Computed values

Lu₄FeCo₃C₄ [P-4m2] by r2SCAN → volume 14 A^3/atom
ABW-type RbAlSiO₄ by r2SCAN → volume 15 A^3/atom
CeTe₂S [Cmcm] by r²SCAN+rVV10 → volume 28 A^3/atom
Cs₂LiY₃Se₆ [P321] by r²SCAN+rVV10 → volume 31 A^3/atom